Calculated properties

Calculations on trigonal FeSi2C6P6 (P-31m) with DFT-LDA yield a conventional cell volume (Z = 1) of 250.4 Å³.
Calculations on tetragonal Al2Ga3As5 (I-4m2) with TPSS yield a conventional cell volume (20 atoms) of 465.5 Å³.
Calculations on trigonal strontium arsenide (P-3m1) with GGA-PBEsol yield a conventional cell volume of 158.4 Å³ and a number of formula units Z of 1.
Calculations on rhombohedral PdTe3 (R-3m) with r2SCAN+rVV10 yield a conventional cell volume (hexagonal axes, Z = 6) of 621.4 Å³ and a volume per atom of 25.89 Å³.
With GGA-PBEsol, we obtain for Ba2ZnTe2F2 (P-4m2) a conventional cell volume (7 atoms) of 180.7 Å³.
With GGA-PBE, we obtain for orthorhombic Al10Fe2Tm (Cmcm) a conventional cell volume (52 atoms) of 806.5 Å³.
With optB88-vdW, we obtain for cubic perovskite lead hafnate a conventional cell volume of 70.68 Å³ and a number of atoms in the cell of 5.
With HSE, we obtain for Al2Ga2AsSb3 (Pmm2) a conventional cell volume of 220.0 Å³ and a number of formula units Z of 1.
Calculations on Cs2CaCl4 (I4/mmm) with r²SCAN yield a conventional cell volume (14 atoms) of 501.2 Å³.
With r2SCAN+rVV10, we obtain for tetragonal CuTlK2Cl6 (I4/m) a conventional cell volume of 505.4 Å³ and a number of formula units Z of 2.
With DFT-LDA, we obtain for hexagonal Ni2GeAs (P-6m2) a conventional cell volume of 53.20 Å³ and a number of formula units Z of 1.
Calculations on Li3AgH4S4 (P2) with PET-OMat-S (machine-learned potential) yield a conventional cell volume (12 atoms) of 198.9 Å³.
Calculations on tetragonal Sn16Cd8Be7MgP32 (P-4) with r2SCANh yield a conventional cell volume of 1455 Å³ and a number of atoms in the cell of 64.
With r²SCAN, we obtain for tetragonal Pd8Te (I4/mmm) a conventional cell volume of 280.3 Å³ and a number of formula units Z of 2.
Calculations on Ga5C4 (P-1) with r²SCAN yield a conventional cell volume of 787.3 Å³ and a number of atoms in the cell of 54.
Calculations on orthorhombic SnMg3Se4 (Cmmm) with r²SCAN yield a conventional cell volume (Z = 2) of 358.4 Å³ and a volume per atom of 22.40 Å³.
Calculations on tetragonal CuPdHf (P4/nmm) with PET-OMat-S (machine-learned potential) yield a conventional cell volume of 97.58 Å³ and a number of atoms in the cell of 6.
With r²SCAN, we obtain for Hf4Mn3Co2Ga3 (C2/m) a conventional cell volume (Z = 2) of 372.7 Å³.
Calculations on tetragonal Al2Cu10Li5Si3 (I4/mmm) with r²SCAN yield a conventional cell volume of 475.6 Å³, a number of formula units Z of 2 and a volume per atom of 11.89 Å³.
Calculations on rhombohedral Ir4Ti3HfGeSb3 (R3m) with r²SCAN yield a conventional cell volume (hexagonal axes, Z = 3) of 691.9 Å³.
Calculations on rhombohedral silver aluminium sulfide (R-3m) with PET-OMat-S (machine-learned potential) yield a conventional cell volume (hexagonal axes, 12 atoms) of 241.3 Å³.
Calculations on MnFeP2O6 (Cm) with GGA-PBE yield a conventional cell volume (Z = 2) of 311.4 Å³.
With r2SCAN+rVV10, we obtain for tetragonal V5Se2 (I4/mmm) a conventional cell volume of 219.1 Å³ and a number of formula units Z of 2.
Calculations on monoclinic GeSiTe3 (P21/c) with r²SCAN yield a conventional cell volume of 727.8 Å³, a number of formula units Z of 4 and a volume per atom of 36.39 Å³.